DFT results

1. amorphous Nb₃₂Ni₁₈W₅₀ alloy: DFT (r2SCAN) (remark: a learned potential made the glass; some cells are partly ordered) density 13.7 g/cm³
2. BaCuScTe₃ (space group Cmcm), NSP calculation: DFT (r2SCAN) density 5.87 g/cm³, cohesive energy 4.15 eV/atom
3. α-AlC₂Ti₃: DFT (r2SCAN) density 4.25 g/cm³, energy above competing phases -9 meV/atom, cohesive energy 6.36 eV/atom, states at Fermi level 0.28 per eV per atom; vs experimental value: density = 4.2 g/cm³ (312 MAX phase)
4. amorphous Ti66Al23Hf11 oxide: r²SCAN+rVV10 (remark: a learned potential made the glass) density 4.497 g/cm³, Young's modulus 136.800 GPa, mean coordination of the cations 5.589, mean bond length 1.941 Å, formation energy -3.324 eV/atom